{"compound": "orthorhombic RuCrO4", "space_group": "Cmmm", "method": "HSE06", "theoretical gap of one spin [eV]": 2.71}